[r2SCAN] MnFeAl4 in P4/mmm: volume of the conventional unit cell = 79.98 Å³, number of atoms in the cell = 6
[r2SCAN+rVV10] Cs2KP in P63/mmc: volume of the unit cell = 324.2 Å³, number of formula units Z = 2, volume per atom = 40.52 Å³
[PET-MAD-S 1.6 (machine-learned potential)] Ti2CSi MAX phase: volume of the conventional unit cell (Z = 2) = 103.1 Å³, volume per atom = 12.89 Å³
[PBE+U] Ca2Mg2MnO5 in R-3m: volume of the unit cell (hexagonal axes) = 350.7 Å³, number of atoms in the cell = 30, volume per atom = 11.69 Å³
[r2SCAN] La2SnO in Pnma: volume of the unit cell = 460.2 Å³, number of formula units Z = 4
[r2SCAN] Sb2AlP2As in I4/mmm: unit-cell volume = 249.2 Å³, number of atoms in the cell = 12, volume per atom = 20.77 Å³
[r2SCAN] KPdRhF6 in R3: unit cell volume (hexagonal axes) = 407.2 Å³, number of formula units Z = 3
[r2SCAN] Y2Co3Al in R-3m: unit cell volume (hexagonal axes, 18 atoms) = 302.6 Å³, volume per atom = 16.81 Å³
[r2SCAN] CaMnO2 in R-3m: unit-cell volume (hexagonal axes, 12 atoms) = 145.9 Å³, volume per atom = 12.16 Å³
[SevenNet-0 (machine-learned potential)] Sc3C in P63/mcm: unit cell volume = 157.4 Å³, number of atoms in the cell = 8
[MACE-MPA-0 (machine-learned potential)] Ti3NbRu3Co in P4mm: unit cell volume = 117.1 Å³, number of atoms in the cell = 8
[PBEsol] TaAl2 in Cmmm: unit cell volume = 189.8 Å³, number of atoms in the cell = 12, volume per atom = 15.82 Å³
[r2SCAN] platinum(II) iodide (PtI2) in Pnnm: unit cell volume = 230.1 Å³, number of atoms in the cell = 6
[BEEF-vdW] Ag2ZnSnSe2Te2 in C2: unit cell volume = 495.7 Å³, number of formula units Z = 2
[r2SCAN+rVV10] ordered LiMgIn0.5Ga1.5AlTe4 in P21: unit cell volume = 1101 Å³, number of atoms in the cell = 36, volume per atom = 30.58 Å³
[PET-OMAD-S (machine-learned potential)] Al2GaN3 in R3: volume of the conventional unit cell (hexagonal axes) = 387.9 Å³, number of formula units Z = 6, volume per atom = 10.77 Å³
[LDA] Mg2ZnSeTe2 in I-4m2: cell volume V = 344.2 Å³, number of formula units Z = 2
[r2SCAN+rVV10] Ba2Ca3Bi4 in P21/c: unit-cell volume (Z = 2) = 640.8 Å³, volume per atom = 35.60 Å³
[PBEsol] SrCu in P63/mmc: unit-cell volume = 239.2 Å³, number of formula units Z = 4
[r2SCAN] RhAsS in P213: volume of the unit cell (12 atoms) = 195.9 Å³
[r2SCAN] Ca2Ag2Zn15 in R-3m: cell volume V (hexagonal axes, 57 atoms) = 919.4 Å³, volume per atom = 16.13 Å³
[r2SCAN+SOC] Mg4IrAgGe2 in P-6m2: unit cell volume (Z = 1) = 145.2 Å³
[r2SCAN] Cu2HgGeSeS3 in Cm: volume of the conventional unit cell (Z = 2) = 330.7 Å³, volume per atom = 20.67 Å³
[MEAM (force field)] L11 NiCu in R-3m: conventional cell volume (hexagonal axes, Z = 3) = 68.07 Å³
[PET-OMat-S (machine-learned potential)] TaPtSi2 in Pmn21: volume of the unit cell (8 atoms) = 128.2 Å³, volume per atom = 16.02 Å³
[rigid-ion Morse (force field)] BaZr4O9 in Pmmn: unit cell volume (28 atoms) = 436.3 Å³
[PBEsol] yttrium orthoaluminate (YAlO3) in Imma: unit cell volume = 201.8 Å³, number of atoms in the cell = 20
[r2SCAN] Sc2HfN3 in P-3m1: conventional cell volume (Z = 1) = 68.58 Å³
[PBEsol] In3Al2AsN2P2 in Cm: unit-cell volume (Z = 2) = 381.3 Å³
[HSE06] ZrCrP in Pnma: unit cell volume = 187.0 Å³, number of formula units Z = 4
[MACE-MPA-0 (machine-learned potential)] Fe9Al2Pt in P-3m1: cell volume = 147.7 Å³, number of formula units Z = 1
[revPBE] SiGe in P-3m1: cell volume V = 269.4 Å³, number of formula units Z = 6, volume per atom = 22.45 Å³